Computed values

formula	space group	system	theory	remark	result
orthorhombic Ag2SiSe3	Cmc21	-	r²SCAN and r²SCAN+rVV10	-	static k value 10
rhombohedral Ti6GaO	R-3	-	PBEsol+DMFT	-	long-time d-shell moment in the paramagnet (maximum over sites) 0.186 Bohr magnetons; largest instantaneous d-shell magnetic moment 1.647 Bohr magnetons; quasiparticle mass enhancement factor m*/m_b 1.299
ZrRh2	Pnma	-	r²SCAN	-	interband part of Im ε(ω) at a photon energy of 0.5 eV 73; interband part of Im ε(ω) at a photon energy of 0.75 eV 58; interband part of Im ε(ω) at a photon energy of 1 eV 43; interband part of Im ε(ω) at a photon energy of 1.25 eV 40; interband part of Im ε(ω) at a photon energy of 1.5 eV 33; interband part of Im ε(ω) at a photon energy of 2 eV 24
film of cubic lead telluride (110) on rhombohedral barium titanate (11-20)	-	-	r²SCAN+rVV10	-	work per unit area to separate the interface into two free surfaces 0.605 J/m2; shortest interfacial contact distance 2.41 Å; interface dipole barrier 0.521 eV
monoclinic YVF5	C2/c	-	r²SCAN+U	-	energy above the convex hull 69 meV/atom; density ρ 3.69 g/cm^3
rhombohedral Al2PbBr6	R3	-	r²SCAN+D3(BJ)	-	mean atomic volume 34 Å3/atom
RuIrTe4	P2/m	-	r²SCAN	-	C44 47.4 GPa; C55 78.6 GPa; C66 46.9 GPa; C15 4.8 GPa; C25 -0.3 GPa; C35 -1.1 GPa
monoclinic BaPd2Sn2	C2/m	-	MACE-MPA-0 (machine-learned potential)	-	incompressibility 51 GPa
rhombohedral Cd4Zn3S6Se	R3m	-1% equibiaxial strain in (0001)	HSE	-	cell parameter a 3.993 Å; lattice parameter c 70.57 Å; density ρ 4.688 g/cm^3; mean distance to the closest neighbouring atom 2.438 Å; shortest Se–neighbor distance in the first coordination shell 2.454 Å; longest Se bond length in the first coordination shell 2.583 Å
monoclinic ZrMo2O8 (zirconium molybdate)	C2/c	+2% [100] uniaxial strain	r²SCAN	-	softest optical mode frequency at q = 0 (negative if unstable) 64.08 1/cm; orientationally averaged electronic relative permittivity ε_r,∞ 4.596; zero-frequency electronic refractive index (directional average) 2.144
Y4Ir7Si6	Im-3m	-	r²SCAN	-	mean net atomic charge of Y from Bader analysis 1.80 e; mean net atomic charge of Ir from Bader analysis -1.30 e; mean net atomic charge of Si from Bader analysis 0.32 e
tetragonal Pd6PtCu2	P42/mnm	-	r²SCAN	-	magnetic moment on the platinum atom 0.37 Bohr magnetons; magnetic moment on the copper atom 0.04 Bohr magnetons
rhombohedral GaBPAs	R3m	+1.2% equibiaxial strain in (0001)	HSE	-	cell parameter a 3.654 Å; lattice parameter c 17.86 Å; density ρ 4.498 g/cm^3; mean distance to the closest neighbouring atom 2.103 Å; shortest P–neighbor distance in the first coordination shell 1.956 Å; longest P bond length in the first coordination shell 1.956 Å
CuTi2O2(PO4)2	P21/c	-	r²SCAN+U	-	Néel temperature T_N 0.59 K; mean-field estimate of the ordering temperature 1.3 K; θ_CW -0.97 K; width of the magnon spectrum 0.76 meV; maximum spin wave speed c_max 0.37 km/s
Rb2BeSe2	Ibam	-	r²SCAN	-	E_g (r2SCAN, no SOC) 3.10 eV
Sr2Ni2SnSi3	Cm	+1.5% uniaxial strain along [100]	r²SCAN	-	longest Sr bond length in the first coordination shell 3.679 Å; average lateral strain -0.337 %
HfSiO4	I41/amd	Y on Hf's site next to a vacancy of O	PBE0	-	E_bind (energy cost of separating the pair) for Y_{Hf}^{-1} + V_{O}^{+2} -> (Y_{Hf}–V_{O})^{+1} 0.98 eV; E_bind (energy cost of separating the pair) for Y_{Hf}^{-1} + V_{O}^{0} -> (Y_{Hf}–V_{O})^{-1} 0.34 eV; E_bind (energy cost of separating the pair) for Y_{Hf}^{-1} + V_{O}^{-1} -> (Y_{Hf}–V_{O})^{-2} -0.18 eV; E_bind (energy cost of separating the pair) for Y_{Hf}^{-1} + V_{O}^{-2} -> (Y_{Hf}–V_{O})^{-3} -0.97 eV
substitutional In on the Si site at the type-B NiSi2/Si(111) interface	-	0.49 x 10^14 cm^-2	r²SCAN	an idealized interface; this method failed its lab check	solute segregation energy ΔE_seg referenced to a bulk-like site in Si -0.89 eV; segregation energy from bulk NiSi2 -0.01 eV; change in the conduction-band Schottky barrier with dopant segregation (doped − undoped) 0.01 eV
orthorhombic RbKNaTiOF5	Imm2	-	r²SCAN	-	computed VBM–CBM gap 4.5 eV
L12 TiIr3	Pm-3m	Ag substituting for Ti, 1 in 8	GGA-PBEsol	-	substitution energy E_sub 4.9 eV
C15 LuFe2(110) surface	Fd-3m	outermost layer half a layer of Fe, subsurface LuFe	r²SCAN	-	vacuum work function 3.6 eV
tetragonal HoOsGeH	P4/nmm	-	HSE	4f levels left out	computed VBM–CBM gap 0.0 eV
tetragonal Co5Al4Si	P4/mmm	-	LDA	-	computed VBM–CBM gap 0.0 eV
rhombohedral Co4NiVS8	R3m	-	GGA-PBEsol	-	mean atomic volume 14 Å3/atom
KAlAs2O7	P-1	-	r²SCAN	-	mean on-site force constant Φ_ii of K 35 N/m; mean on-site force constant Φ_ii of Al 288 N/m; mean on-site force constant Φ_ii of As 814 N/m; mean on-site force constant Φ_ii of O 299 N/m
orthorhombic Cu2AuGe	Pnma	-	r²SCAN	-	CIELAB lightness 84; CIE 1976 a* coordinate 1; b* value 4; C* (CIELAB color) 4
rhombohedral LuZn3GaO6	R3m	-	r²SCAN	-	Lu 5d orbital occupancy per atom 1.2; occupied Lu 5d band center relative to the valence band maximum -2.98 eV; Lu 4f orbital occupancy per atom 14; occupied Lu 4f band center relative to the valence band maximum -1.73 eV; Zn 3d orbital occupancy per atom 9.9; occupied Zn 3d band center relative to the valence band maximum -4.39 eV
trigonal Ba3CoSb2O9	P-3m1	-	r²SCAN+U and PBEsol+U	-	high-frequency dielectric constant ε_∞ 5.23; ionic contribution to the dielectric constant 13.8; refractive index (RI) 2.29; birefringence δ 0.032; sub-gap reflectivity R 0.153; electronic polarizability volume 28.8 Å³ per formula unit
monoclinic Ce2MnSe4(20-1) surface	P21	-	r²SCAN	-	specific surface energy 0.5 J/m2
orthorhombic Rb2BePo2	Ibam	-	r²SCAN+rVV10	-	magnitude of the Be quadrupole coupling constant 0.046 MHz; highest Be NQR frequency 0.023 MHz; electric field gradient (EFG) V_zz at polonium nuclei -39.0 ×10²¹ V/m²; electric field gradient asymmetry η at the polonium nucleus 0.20
orthorhombic Ca2VO4Br	Pbcm	-	r²SCAN	-	V 3d orbital occupancy per atom 3.0; occupied V 3d band center relative to the valence band maximum -3.79 eV; O 2p orbital occupancy per atom 5.0; occupied O 2p band center relative to the valence band maximum -2.69 eV; Br 4p orbital occupancy per atom 5.7; occupied Br 4p band center relative to the valence band maximum -1.33 eV
orthorhombic Mg3ZnO4	Pmmm	temperature: 300 K	r²SCAN	-	lattice contribution to the thermal conductivity along a within one grain of size 100 nm 13 W/(m K); lattice thermal conductivity κ_L of an individual 100 nm crystallite along the b axis 8.6 W/(m K); intragrain lattice thermal conductivity along c for a grain size of 100 nm 7.8 W/(m K)